Simulation summary

crystal & symmetry & functional & unit cell volume (hexagonal axes, Z = 3) [Å³] \\
\hline
RbNbO$_3$ (rubidium niobate) & No. 160 & mBEEF & 214.7 \\